First-principles data

orthorhombic perovskite potassium calcium fluoride by vdW-DF3-opt2 → unit cell volume 330.0 Å³, number of formula units Z 4
tetragonal MgP2H4 (P-4m2, no. 115) by r2SCAN → unit cell volume 127.7 Å³, number of atoms in the cell 7, volume per atom 18.24 Å³
LiBaGdO3 (Cmcm) by r2SCAN → unit cell volume (24 atoms) 361.4 Å³, volume per atom 15.06 Å³
cubic perovskite calcium zirconate by r2SCAN → unit cell volume (5 atoms) 69.50 Å³
Xe (P63/mmc) by vdW-DF3-opt2 → unit cell volume (2 atoms) 114.2 Å³
hexagonal Ti6PdSn2 (P-62m, no. 189) by r2SCAN → unit cell volume (9 atoms) 164.1 Å³, volume per atom 18.23 Å³
Ti6Mo2Cu3Ni (I4mm) by HSE06 → unit cell volume 354.2 Å³, number of formula units Z 2, volume per atom 14.76 Å³
ZnTaPt2 (Pmm2) by r2SCAN-L → unit cell volume 63.23 Å³, number of atoms in the cell 4, volume per atom 15.81 Å³